First-principles data

We ran GFN1-xTB (tight binding) on TiPt2S2Se4 (P3m1) (-1.5% biaxial strain in the (0001) plane, other dimensions held) (remark: doubtful: it relaxed to a cell whose proportions differ from the given one's by over 8%) and found that its lowest zone-centre optic mode frequency (negative when imaginary) is -47.43 cm^-1.
When NaNCO (Cmcm, No. 63) is calculated with GGA-PBEsol, the lowest zone-centre optic mode frequency (negative when imaginary) is 80.86 cm^-1, the average high-frequency dielectric constant is 2.379 and the directionally averaged long-wavelength refractive index is 1.542.
We ran r²SCAN on YZnPO (R-3m, No. 166) and found that its lowest zone-centre optic mode frequency (negative when imaginary) is 85.89 cm^-1, its average lattice thermal conductivity at 300 K is 8.511 W/mK, its κ_ph(300 K) perpendicular to the c axis is 9.698 W/mK, its κ_L along the c axis at 300 K is 6.138 W/mK and its lattice thermal conductivity (κ_xx + κ_yy + κ_zz)/3 at 300 K with one isotope per element is 8.700 W/mK.
We ran r²SCAN on LaPdZnGe2 (I-4m2, No. 119) (+1% biaxial strain in the (110) plane) and found that its lowest zone-centre optic mode frequency (negative when imaginary) is 30.64 cm^-1.
When InGaTe2 (I4/mcm, No. 140) (-1.5% uniaxial strain along [100]) is calculated with r²SCAN (remark: doubtful: differences from other cells or methods may come from unequal k-meshes, smearings or other settings), the lowest zone-centre optic mode frequency (negative when imaginary) is -35.99 cm^-1.
We ran r²SCAN on SrMg2Sn2 (I4/mmm, No. 139) (+2.4% uniaxial strain along [110]) and found that its lowest zone-centre optic mode frequency (negative when imaginary) is 44.06 cm^-1.
When Nb2Pd (P4/nmm) (at 2 GPa) is calculated with GGA-PBEsol, the lowest zone-centre optic mode frequency (negative when imaginary) is 72.48 cm^-1.
When VPd (Pmma, No. 51) (+0.75% uniaxial strain along [100]) is calculated with HSE12, the lowest zone-centre optic mode frequency (negative when imaginary) is -347.2 cm^-1.
When Al3AsSb2 (I-4m2, No. 119) (+1.5% uniaxial strain along [001]) is calculated with GGA-PBEsol, the lowest zone-centre optic mode frequency (negative when imaginary) is 59.14 cm^-1, the average lattice thermal conductivity at 300 K is 28.24 W/mK, the κ_ph(300 K) perpendicular to the c axis is 30.61 W/mK and the lattice thermal conductivity (κ_xx + κ_yy + κ_zz)/3 at 300 K with one isotope per element is 28.74 W/mK.
When CaMgSe2 (R3m, No. 160) is calculated with PET-MAD-S 1.6 (machine-learned potential), the lowest zone-centre optic mode frequency (negative when imaginary) is 105.1 cm^-1, the average lattice thermal conductivity at 300 K is 4.486 W/mK, the κ_ph(300 K) perpendicular to the c axis is 4.243 W/mK, the κ_L along the c axis at 300 K is 4.970 W/mK and the lattice thermal conductivity (κ_xx + κ_yy + κ_zz)/3 at 300 K with one isotope per element is 4.624 W/mK.
When ZrVGe (I4/mmm, No. 139) is calculated with GGA-PBEsol, the lowest zone-centre optic mode frequency (negative when imaginary) is 127.5 cm^-1.
When Ca2PtCu3 (R-3m) is calculated with PET-OMat-S (machine-learned potential), the lowest zone-centre optic mode frequency (negative when imaginary) is 98.60 cm^-1.
When BaPtZn2Ga (I4mm, No. 107) is calculated with HSE, the lowest zone-centre optic mode frequency (negative when imaginary) is 59.45 cm^-1.
When Ba2CoZnN (P4/mmm, No. 123) is calculated with HISS+SOC, the lowest zone-centre optic mode frequency (negative when imaginary) is 41.54 cm^-1.
When SrPd2In (P63/mmc, No. 194) (+1% uniaxial strain along [11-20], other dimensions held) is calculated with GGA-PBEsol, the lowest zone-centre optic mode frequency (negative when imaginary) is 37.25 cm^-1.
We ran HSE on TiV2Cr (P4/mmm) and found that its lowest zone-centre optic mode frequency (negative when imaginary) is 109.7 cm^-1.
When Hf2PtSe3Te3 (Cm, No. 8) (-3% uniaxial strain along [010], other dimensions held) is calculated with rVV10, the lowest zone-centre optic mode frequency (negative when imaginary) is 42.80 cm^-1.
When LaAuSn (P63mc, No. 186) (-1% biaxial strain in the (0001) plane) is calculated with r²SCAN, the lowest zone-centre optic mode frequency (negative when imaginary) is 51.05 cm^-1.
We ran GGA-PBEsol on PtAu2 (C2/m) (-1.2% uniaxial strain along [100]) and found that its lowest zone-centre optic mode frequency (negative when imaginary) is 78.93 cm^-1.
When MgSnTe2 (R-3m, No. 166) (at 1 GPa) is calculated with GGA-PBEsol, the lowest zone-centre optic mode frequency (negative when imaginary) is 51.77 cm^-1.
We ran Tersoff (force field) on BeO (P42/mnm) (-2% uniaxial strain along [110]) and found that its lowest zone-centre optic mode frequency (negative when imaginary) is 197.5 cm^-1.
We ran r²SCAN on HgGa4As4Se (R3m, No. 160) and found that its lowest zone-centre optic mode frequency (negative when imaginary) is 23.07 cm^-1.
We ran GGA-PBEsol on Sc2CF2 MXene (P-3m1, No. 164) (on the lattice of In2CF2) and found that its lowest zone-centre optic mode frequency (negative when imaginary) is 144.8 cm^-1.
When MgY2HfO6 (R-3, No. 148) is calculated with GGA-PBEsol, the lowest zone-centre optic mode frequency (negative when imaginary) is 123.8 cm^-1, the average high-frequency dielectric constant is 4.217, the directionally averaged long-wavelength refractive index is 2.054 and the optical birefringence (extraordinary minus ordinary) is -0.220.